Computed values

PtRhNbTa (Pmmm, orthorhombic) was studied in r2SCAN, where its volume of the conventional unit cell (4 atoms) equals 63.44 Å³.